Calculated properties

We ran r2SCAN, from the Fermi surface on Y4ScGaGe2 (#63) and found that its mean plasma frequency is 0.98 eV.
We ran r2SCAN+rVV10, from the Fermi surface on h-ScRuSi and found that its mean plasma frequency is 2.45 eV.
We ran r2SCAN, from the Fermi surface on YbPtGa2 (#63) and found that its mean plasma frequency is 4.14 eV.
We ran r2SCAN, from the Fermi surface on Zr2Rh (#70) and found that its mean plasma frequency is 2.53 eV.
We ran r2SCAN+rVV10, from the Fermi surface on LiRuAs (#129) and found that its mean plasma frequency is 3.19 eV.
When Sr2SnN (Cmcm) is calculated with r2SCAN, from the Fermi surface, the mean plasma frequency is 3.61 eV.
We ran r2SCAN, from the Fermi surface on NiP (#61) and found that its mean plasma frequency is 2.56 eV.
When Zr3Ga5 (#63) is calculated with r2SCAN, from the Fermi surface, the mean plasma frequency is 3.09 eV.
When Lu2Ir2Al (#71) is calculated with PBEsol, from the Fermi surface, the mean plasma frequency is 3.82 eV.
When Zr3Ru (P4/mmm) is calculated with PBE, from the Fermi surface, the mean plasma frequency is 4.70 eV.
When SrLaCd2Ge2 (#164) is calculated with r2SCAN, from the Fermi surface, the mean plasma frequency is 2.36 eV.
When BaGaSi (#187) is calculated with r2SCAN+rVV10, from the Fermi surface, the mean plasma frequency is 3.52 eV.